Calculated properties

At the DFT (r2SCAN) level, tetragonal BCaPdRh₂ [P4/mmm] shows an interband ε2 (3 eV) of 11 and an interband ε2 (5 eV) of 4.8.

At the r2SCAN+rVV10 level, rhombohedral Cs₃Tl₂Cl₉ (cesium nonachlorodithallate(III)) [R-3c] shows an energy above hull of 0.0 meV/atom, a cohesive energy of 2.99 eV/atom, a density of 4.40 g/cm³ and a formation energy with spin-orbit coupling of -1.636 eV/atom.

According to r2SCAN+rVV10, triclinic C₆H₁₂N₄OS [P-1] has a quadrupole coupling size (S) of 35.2 MHz and a highest NQR line (S) of 18.2 MHz.

At the DFT (r2SCAN) level, the (101) surface of orthorhombic GeNiSr [Pnma] (Sr termination above Ge) shows a surface energy of 0.77 J/m2.

According to DFT (r2SCAN), the (001) surface of tetragonal Co₂MgSi [P4/mmm] (a half-occupied layer of Mg termination above Co) has an outer atoms move out from slab middle (Mg) of -0.05 Å.

At the DFT (r2SCAN) level, monoclinic BiCm₃Ru₄O₁₄ [C2] shows a nearest neighbours (Ru–O) of 1.98 Å, a nearest neighbours (Bi–O) of 2.24 Å and a nearest neighbours (Cm–O) of 2.24 Å.

At the r2SCAN+rVV10 level, monoclinic Br₄InSb [C2/c] shows an electrons per atom (filled shells, Br 4p) of 5.3 and a band centre from the valence band top (filled shells, Br 4p) of -2.49 eV.

According to DFT (r2SCAN), rhombohedral MnCN₂ (manganese carbodiimide) [R-3m] has a density of 3.46 g/cm³, an energy above competing phases of 6 meV/atom and a cohesive energy of 5.41 eV/atom.

According to PBEsol+DMFT at 600 K, tetragonal Hf₃Mn₂MoN₃ [P4/mmm] has a magnetic ions' share of the states at the poorer edge of the gap by DMFT, taken as 0 if there is no gap or a wide band sets it of 0.00 %.

At the r2SCAN with HSE06 band edges level, the point defect Ge(Sn) in orthorhombic GeO₁₆Sn₇ [Immm] (site 2a at 0 0 0, in the growth that favours it most) shows a formation energy with Fermi level at valence band top (charge 0) of 0.18 eV.

According to mBEEF, orthorhombic C₄Si₃Ti [Amm2] has a formation energy of -0.22 eV/atom.

At the DFT (r2SCAN) level, orthorhombic Cd₂O₃Sr [Immm] shows a distance to the next valence band of 0.01 eV.

At the DFT (r2SCAN) level, the (10-10) surface of PrCd2 [P6/mmm] (8.8 Å film) shows a surface energy of 1.20 J/m2.

At the r2SCAN+U and HSE06 level, MgV4O8 [C2] shows a strongest infrared line of 440 cm-1, a strongest infrared line's intensity of 2334 km/mol, a total infrared intensity of 11477 km/mol and a highest polar longitudinal frequency of 756 cm-1.

According to DFT (r2SCAN), monoclinic BeLaN₃Ti [P2₁/m] has an electron mass (along b) of 0.66 m_e, an electron mass (at 8° from a) of 1.1 m_e and an electron mass (at 8° from the normal to the ab plane) of 3.6 m_e.

At the r2SCAN+rVV10 level, Rb4UPu3Te8 [R-3m] shows a formation energy of -1.41 eV/atom.

At the DFT (r2SCAN) level, the 193Ir Mössbauer spectrum of cubic CoGaIrZn [F-43m] shows an isomer shift against Ir metal (Ir) of -0.28 mm/s.

At the DFT (r2SCAN) level, RhPt6Sb [P4/mmm] shows a field gradient Vzz (Rh) of 0.37 ×10²¹ V/m², a field gradient's asymmetry (Rh) of 0.00, a field gradient Vzz (Sb) of -1.30 ×10²¹ V/m², a field gradient's asymmetry (Sb) of 0.00, a quadrupole coupling size (Sb) of 17.0 MHz and a highest NQR line (Sb) of 5.11 MHz.

At the DFT (r2SCAN) level, tetragonal GeRh₂Ta [I4/mmm] shows a field gradient Vzz (Rh) of 1.19 ×10²¹ V/m², a field gradient's asymmetry (Rh) of 0.00, a field gradient Vzz (Ta) of -4.96 ×10²¹ V/m², a field gradient's asymmetry (Ta) of 0.00, a quadrupole coupling size (Ta) of 381 MHz and a highest NQR line (Ta) of 81.5 MHz.

According to r2SCAN+rVV10 with HSE06 band edges, P6₃/mmc BN (0001) on F-43m BP (111)B has a valence offset (film less substrate) of -0.97 eV and a conduction offset (film less substrate) of 2.60 eV.

At the r2SCAN+rVV10 with HSE06 band edges level, the point defect O(Se) in rocksalt strontium selenide [Fm-3m] (in the growth that favours it most) shows a formation energy with Fermi level at valence band top (charge +2) of 1.66 eV and a formation energy with Fermi level at valence band top (charge 0) of 1.38 eV.

According to DFT (r2SCAN), monoclinic Ba₂Ge₄Sr₃ [P2₁/c] has a states at the Fermi level of 0.59 per eV per atom.

According to r2SCAN shifted to the HSE06 gap, Sr2Cu2GaAlO7 [Ima2] has an onset of direct absorption at 1 per μm of 3.60 eV, a calculated onset above band gap of 0.01 eV, an onset of direct absorption at 10 per μm of 3.63 eV, a direct absorption at 589 nm of 0.00 per μm and an efficiency of an ideal solar cell 0.5 μm thick by direct absorption of 0.9 %.

At the WC level, Ni2Se3 [R-3] (-1% biaxial strain in the (0001) plane) shows a density of states within about 0.2 eV of the Fermi level of 0.610 states/eV per atom.